First-principles data

Crystal & Symmetry & Theory & N(E) within ~0.2 eV of E$_{F}$ [states/eV per atom] \\
\hline
AuPd$_{2}$Lu$_{2}$YMg$_{3}$ & Amm2, #38 & r2SCAN meta-GGA & 0.728 \\